- Ti2Si (I4/mcm, No. 140): PET-OMat-S (machine-learned potential) cell volume V (12 atoms) 187.4 Å³
- Ta2MoZn (Fm-3m): DFT-PBE volume of the unit cell (Z = 4) 266.6 Å³
- TiO2(HF)·H2O (P-1, No. 2): r2SCAN+rVV10 unit cell volume (16 atoms) 137.8 Å³
- Cd3Be5S4Se4 (P3m1, No. 156): DFT-PBEsol unit cell volume (Z = 1) 307.0 Å³
- MgK2ZnH6 (Fm-3m, No. 225): DFT-r2SCAN unit cell volume 476.2 Å³, number of formula units Z 4
- tetragonal HfO2: PET-OMat-S (machine-learned potential) unit cell volume (Z = 2) 67.48 Å³
- KNaFeAlO4 (P41, No. 76): r2SCAN+U cell volume 460.2 Å³, number of formula units Z 4
- GaSF (Pnnm): PET-OMat-S+D3(BJ) (machine-learned potential) cell volume (Z = 4) 212.6 Å³
- SrAgO2 (Cmmm, No. 65): MACE-MPA-0 (machine-learned potential) cell volume (Z = 4) 255.7 Å³
- MoCo (P4/mmm): DFT-HSE06 cell volume (Z = 1) 24.89 Å³
- TiMo (Pmmn, No. 59): DFT-PBEsol unit cell volume 249.1 Å³, number of atoms in the cell 16, volume per atom 15.57 Å³
- TiCuB (Cmcm, No. 63): DFT-r2SCAN unit-cell volume 129.5 Å³, number of formula units Z 4, volume per atom 10.79 Å³
- Lu2SnTe4 (Fd-3m, No. 227): r2SCAN+rVV10 unit cell volume (Z = 8) 2030 Å³
- K3PBr6 (Fm-3m, No. 225): vdW-DF-cx conventional cell volume 1365 Å³, number of formula units Z 4, volume per atom 34.11 Å³
- PbGa2Br4 (Cmmm, No. 65): r2SCAN+rVV10 cell volume V 467.2 Å³, number of formula units Z 2
- NaSmRhTaO6 (P21/m, No. 11): DFT-r2SCAN volume of the unit cell (60 atoms) 706.8 Å³, volume per atom 11.78 Å³
- Ti5Rh4Pd (P4/mmm): DFT-r2SCAN cell volume 149.0 Å³, number of atoms in the cell 10, volume per atom 14.90 Å³
- EuCd2As2 (P-3m1, No. 164): DFT-PBEsol cell volume (Z = 1) 119.7 Å³, volume per atom 23.95 Å³
- LaNbO4 (P-4m2): DFT-PBE volume of the conventional unit cell (Z = 1) 77.25 Å³, volume per atom 12.88 Å³
- AgCrTiS4 (P1, No. 1): DFT-r2SCAN cell volume V 555.0 Å³, number of formula units Z 4
- Cu3In2Ag (Amm2, No. 38): DFT-r2SCAN unit cell volume (Z = 2) 190.6 Å³
- TaMnIrNi (Pmmm, No. 47): MACE-MPA-0 (machine-learned potential) volume of the conventional unit cell (4 atoms) 55.49 Å³
- Ga2Al2AsSb3 (Pm): DFT-r2SCAN volume of the unit cell (8 atoms) 220.1 Å³
- NaCd2AlSe3S (Cm, No. 8): MACE-MPA-0+D3(BJ) (machine-learned potential) unit cell volume (16 atoms) 419.1 Å³, volume per atom 26.19 Å³